First-principles data

compound; space group; case; functional; remark; result
weberite InNiNa2F7; -; -; r²SCAN+U; -; "In NQCC (absolute value) 132 MHz; highest-frequency In NQR line 20.3 MHz"
Sn2ZnCdCu4S8; P-42m; -; r²SCAN; -; "11 component of the elastic stiffness tensor in Voigt notation 97.1 GPa; 12 component of the elastic stiffness tensor in Voigt notation 64.6 GPa; 13 component of the elastic stiffness tensor in Voigt notation 62.2 GPa; 33 component of the elastic stiffness tensor in Voigt notation 97.5 GPa; 44 component of the elastic stiffness tensor in Voigt notation 38.2 GPa; 66 component of the elastic stiffness tensor in Voigt notation 42.5 GPa"
LiTi3NbP6O24; R3; -; r²SCAN; -; "number of 2p electrons per oxygen atom in filled states 5.0; DOS-weighted average of E − E_VBM over occupied O 2p states -2.92 eV"
ZrSSe; -; 2D sheet; GGA-PBEsol; -; computed smallest direct gap 1.098 eV
WCaO4; I41/a; +1.12% shear, axes [110] and [001]; GGA-PBEsol; -; lowest q = 0 optical phonon frequency ν_opt (minus sign if imaginary) 76.54 1/cm
Cu2Pt3Pd2; C2/m; -; r²SCAN; -; "lightness (L*) 87; a* coordinate in CIELAB color space 1; CIELAB yellow-blue coordinate b* 4; chroma C* 4"
SrMgPt2Si2; P-3m1; -; r²SCAN+SOC; -; cell volume per atom 19.2 Å3/atom
AgInTeS; I-42d; disordered solid solution; HSE06; -; "computed band gap in the presence of spin-orbit coupling 0.99 eV; computed E_g bowing factor 0.60 eV"
AlGaP2; R3m; carbon incorporated on the phosphorus sublattice (C_P), 3a site at (0, 0, 0.12); r²SCAN with HSE06 band edges; -; "(0/−) CTL above the VBM 0.07 eV; (0/−) CTL below the CBM 2.19 eV"
Al0.1875Ga0.8125Sb/InAs0.75Sb0.25 heterojunction, strained to GaSb (001); -; -; HSE06 + SOC; -; "CBO (second layer relative to the first layer) -0.966 eV; VBO (first layer relative to the second layer) 0.225 eV; computed band gap of the first layer 0.800 eV; computed band gap of the second layer 0.059 eV"
Mn5Dy12C15; P-62m; -; r²SCAN; -; "average QTAIM charge of Dy 1.68 e; average QTAIM charge of Mn 0.44 e; average QTAIM charge of C -1.49 e"
B-Ta2O5; -; negative charge carriers (e⁻); HSE06 + SOC; -; "peak thermoelectric power factor per relaxation time at 300 K 19 ×10¹⁰ W/(m K² s); peak thermoelectric power factor per relaxation time at 600 K 31 ×10¹⁰ W/(m K² s); peak thermoelectric power factor per relaxation time at 900 K 37 ×10¹⁰ W/(m K² s)"
L12 TiPt3; Pm-3m; on the lattice of HfPt3; HSE06; -; lowest q = 0 optical phonon frequency ν_opt (minus sign if imaginary) 80.24 1/cm
Ga4ZnSb4Te; R3m; temperature: 300; Boltzmann equation in PET-MAD, on a structure that the potential relaxed and DFT didn't; -; "κ_C/(κ_P + κ_C) at 300 K (phonon BTE, ML potential) 0.83 %; fraction of the scattering of heat-carrying phonons arising from four-phonon (4ph) processes at 300 K in a Boltzmann transport calculation with a machine learning interatomic potential (MLIP) 12.2 %; phonon MFP at 50% of cumulative κ_L at 300 K from the Boltzmann transport equation with an MLIP 509.9 nm; lattice contribution to the a-axis thermal conductivity at 300 K (MLFF + BTE) 21.98 W m-1 K-1; lattice thermal conductivity along the b axis at 300 K from the Boltzmann transport equation with a machine-learning potential 21.98 W m-1 K-1; c-axis lattice thermal conductivity at 300 K from the Boltzmann transport equation with a machine-learned potential 19.55 W m-1 K-1"
CrIr3; Cmcm; -; HISS; -; computed E_g 0.00 eV
IrSr2; C2/m; -; r²SCAN; -; interband ε_2 averaged over 800–2500 nm 19
PtPdCo2; P4/nmm; -; r²SCAN; -; D(E_F) with spin-orbit interaction 0.71 per eV per atom
IrCo7; Fm-3m; on the lattice of IrRh7; PBEsol+DMFT; -; computed E_g 0.00 eV
RuAsSe; P21; vacancy on the selenium sublattice (V_Se), 2a site (0.35, 0.88, 0.88), most favorable growth conditions for the defect; r²SCAN with HSE06 band edges; further charges may be stable; "formation energy (charge +2, Fermi level at VBM) 2.47 eV; formation energy (charge 0, Fermi level at VBM) 2.43 eV; formation energy (charge -1, Fermi level at VBM) 3.68 eV; formation energy (charge -2, Fermi level at VBM) 4.97 eV"
(1 1 6)-oriented Cu2BaSb2 surface; I4/mmm; terminated by CuSb2 over Ba3Cu4Sb2; r²SCAN; -; azimuthally averaged tensile surface stress 0.3 N/m
ZnLiF3; R3c; -; r²SCAN; -; "shear modulus μ 38.2 GPa; Young's modulus E 99.0 GPa; Poisson coefficient 0.30; calculated density 4.21 g/cm³; incompressibility K 81.0 GPa; universal anisotropy index A^U 0.01"
C6H6Se4; P21; at 2 GPa; rVV10; doubtful; reciprocal of the direction-averaged inverse hole effective mass 1.266 m0
CrCoH; Pmma; -; r²SCAN; -; "Co NQCC (absolute value) 23.5 MHz; highest-frequency Co NQR line 5.03 MHz; V_zz(H) -0.20 ×10²¹ V/m²; H quadrupolar asymmetry parameter η_Q 0.93; H NQCC (absolute value) 0.014 MHz; highest-frequency H NQR line 0.014 MHz"
Pa2TlS5; I4/mcm; -; r²SCAN+rVV10; -; "number of 6s electrons per thallium atom in filled states 1.9; DOS-weighted average of E − E_VBM over occupied Tl 6s states -4.31 eV; number of 6p electrons per thallium atom in filled states 0.8; number of 6d electrons per protactinium atom in filled states 2.6; number of 5f electrons per protactinium atom in filled states 1.7; DOS-weighted average of E − E_VBM over occupied Pa 5f states -1.77 eV"
Ir2CaBa3O9; C2/c; -; r²SCAN; -; calculated density 7.42 g/cm³
Ga2CrMo3C2; P3m1; -; r²SCAN; -; "Re ε_r at 633 nm wavelength 3.8; imaginary dielectric function ε_2(633 nm) 18"
Ag2SbBS4; Pmn21; -; r²SCAN; -; "n-type DOS effective mass 1.3 m0; electron effective density of states (Nc) at 300 K 3.6e+19 cm^-3; CB1–CB2 separation 0.08 eV; hole effective mass 0.82 m0; density-of-states mass m_d* for holes 1.4 m0; 300 K effective density of valence-band states N_V 4.1e+19 cm^-3"
TiNi3/Ge(110) interface; -; -; r²SCAN with HSE06 band edges; this method failed its lab check; "φ_Bn 0.35 eV; φ_Bp 0.31 eV"
CrAsO4; Cmmm; -; r²SCAN+U; -; "11 component of the elastic stiffness tensor in Voigt notation 593 GPa; 12 component of the elastic stiffness tensor in Voigt notation 18.4 GPa; 13 component of the elastic stiffness tensor in Voigt notation 217 GPa; 22 component of the elastic stiffness tensor in Voigt notation 455 GPa; 23 component of the elastic stiffness tensor in Voigt notation 100 GPa; 33 component of the elastic stiffness tensor in Voigt notation 491 GPa"
RhTa4Si; P4/mcc; -; r²SCAN; -; "number of 5d electrons per tantalum atom in filled states 4.0; occupied Ta 5d band centre relative to E_F -2.34 eV; number of 4d electrons per rhodium atom in filled states 8.1; occupied Rh 4d band centre relative to E_F -3.66 eV; number of 3p electrons per silicon atom in filled states 3.0; occupied Si 3p band centre relative to E_F -4.31 eV"
SnIn2HgAu2; R3m; -; r²SCAN; -; "calculated density 10.84 g/cm³; decomposition energy (negative if stable) 19 meV per atom; atomization energy per atom 2.74 eV per atom; density of states at the Fermi level 0.33 per eV per atom"
Sn2AgMgSr; I-4m2; 119Sn Mössbauer resonance; r²SCAN; -; "isomeric shift of Sn referred to CaSnO3 or SnO2 1.89 mm/s; QS(Sn) 0.97 mm/s; V_zz(Sn) -10.7 ×10²¹ V/m²; Sn quadrupolar asymmetry parameter η_Q 0.80"